* CdSb2PbO6 (space group R3): r²SCAN lowest zone-center optical phonon frequency (negative if imaginary) 58.40 cm⁻¹, ⟨ε∞⟩ 4.768, direction-averaged n(0) 2.183
* CdZnSe2 (space group Pmn21), (110) surface, ending in CdZnSe2 over CdZnSe2: r2SCAN+rVV10 change in distance of the outermost Cd atoms from the slab midplane on relaxation -0.45 Å, change in distance of the outermost Zn atoms from the slab midplane on relaxation -0.73 Å
* calcium niobium nitride (Ca3NbN3) (space group Cmcm): PET-OMat-S (machine-learned potential) volume 17.3 Å³ per atom
* Cu2BeGeS4 (space group I-42m): r2SCAN + spin-orbit coupling (remark: The undoped crystal's own electrons and holes change the coefficient by 10 μV/K or more up to 10¹⁸ per cm³ at 600 K and up to 10¹⁹ at 900 K, and the second set's often at heavier doping and lower temperature too. Those values, of which some even have their sign reversed, hang on the gap, and on giving electrons and holes the same relaxation time. r2SCAN usually makes a gap too narrow. HSE06 gives these bands a gap of 1.53 eV) undoped Seebeck coefficient α at 600 K (scattering rate ∝ DOS) -383 μV K⁻¹, undoped Seebeck coefficient α at 900 K (scattering rate ∝ DOS) -287 μV K⁻¹
* Y3Cu4In7 (space group C2/m): r²SCAN ħω_p 3.42 eV, √⟨v_F²⟩ 5.59 ×10⁵ m/s, bulk resistivity × electron mean free path 25.4 ×10⁻¹⁶ Ω m², minimum unscreened plasma frequency 2.97 eV, max. plasma freq. 4.00 eV, ρλ along the most favorable axis 19.2 ×10⁻¹⁶ Ω m²
* Mg2Hf3Zr2 (space group Cmmm): r²SCAN average Bader volume per Mg atom 20.6 Å³, average Bader volume per Hf atom 22.1 Å³, average Bader volume per Zr atom 27.8 Å³
* KTiVCl6 (space group C2/c): r2SCAN+U+rVV10 ⟨q_Bader⟩(K) 0.88 e, ⟨q_Bader⟩(Ti) 1.93 e, ⟨q_Bader⟩(V) 1.46 e, ⟨q_Bader⟩(Cl) -0.71 e
* La2Pd2AlGa3Ge2 (space group C2): r²SCAN crystal density 7.382 g/cm3, mean nearest-neighbour distance 2.665 Å, lattice parameter a 6.059 Å, unit-cell edge length b 10.73 Å, c lattice constant 6.035 Å, conventional unit-cell parameter β 91.81 degrees